Calculated properties

GGA-PBEsol run on Ba5SrSSe3Te2 (No. 8) finished: unit cell volume (24 atoms) = 858.5 Å³
r²SCAN+rVV10 run on CsPbPS4 (Pnma) finished: unit cell volume = 772.2 Å³, number of atoms in the cell = 28
PBEsol+U run on Nd2InTl (No. 123) finished: volume of the conventional unit cell = 124.1 Å³, number of formula units Z = 1, volume per atom = 31.03 Å³
GGA-PBEsol run on Ba2AgO2Br (No. 166) finished: unit cell volume (hexagonal axes) = 470.8 Å³, number of atoms in the cell = 18
MACE-MPA-0 (machine-learned potential) run on Mo3RuCN (Imm2) finished: unit cell volume = 144.6 Å³, number of atoms in the cell = 12, volume per atom = 12.05 Å³
PET-MAD-S 1.6 (machine-learned potential) run on ordered Mg0.2Zn0.8Se (No. 160) finished: unit cell volume (hexagonal axes) = 702.4 Å³, number of atoms in the cell = 30
r²SCAN run on Ti2Fe2CoIrIn2 (No. 115) finished: volume of the unit cell (8 atoms) = 113.7 Å³
r²SCAN run on half-Heusler MgPtSb (No. 216) finished: cell volume V (Z = 4) = 249.2 Å³
r²SCAN run on K3Tl(SO4)2 (No. 164) finished: unit-cell volume (Z = 1) = 240.0 Å³
r²SCAN run on KTi9NbGa26O5 (No. 107) finished: unit cell volume (Z = 2) = 1246 Å³
HSE run on α-cuprous thiocyanate finished: unit cell volume = 544.3 Å³, number of atoms in the cell = 32
GGA-PBEsol run on Ta6NbWC4N4 (Fmm2) finished: cell volume V (Z = 4) = 692.9 Å³